When Br4 H2 K1 Rb1 (space group I422) is calculated with r2SCAN+rVV10, the energy above the convex hull is 3 meV/atom, the cohesive energy is 2.70 eV atom⁻¹ and the density is 3.30 g cm⁻³.